Simulation summary

MoNi4Ru (C2/m) by r2SCAN => molybdenum 4d density of states at the Fermi energy per eV per molybdenum atom 0.95, nickel 3d density of states at the Fermi energy per eV per nickel atom 0.78, ruthenium 4d density of states at the Fermi energy per eV per ruthenium atom 1.48
Ti6MnRh5 (Cmmm) by r2SCAN => titanium 3d density of states at the Fermi energy per eV per titanium atom 1.11, manganese 3d density of states at the Fermi energy per eV per manganese atom 0.62, rhodium 4d density of states at the Fermi energy per eV per rhodium atom 0.69
AgAu5Sn (C2/c) by r2SCAN => silver 4d density of states at the Fermi energy per eV per silver atom 0.036, gold 5d density of states at the Fermi energy per eV per gold atom 0.067, tin 5s density of states at the Fermi energy per eV per tin atom 0.085, tin 5p density of states at the Fermi energy per eV per tin atom 0.39
Ti3Ru (Immm) by r2SCAN => titanium 3d density of states at the Fermi energy per eV per titanium atom 1.11, ruthenium 4d density of states at the Fermi energy per eV per ruthenium atom 0.19